| Compound | Space group | Functional | Result |
|---|---|---|---|
| CaMgSTe | Amm2, No. 38 | PBEsol | cell volume 207.1 Å³; number of atoms in the cell 8 |
| MoS4W | Pmma, No. 51 | rev-vdW-DF2 | cell volume 215.5 Å³; number of atoms in the cell 12; volume per atom 17.96 Å³ |
| Ba2Rh2Sn | C2/c, No. 15 | r²SCAN | cell volume (20 atoms) 533.6 Å³ |
| AgAuGeSe4Zn | I-4, No. 82 | MS0 | cell volume 392.1 Å³; number of formula units Z 2 |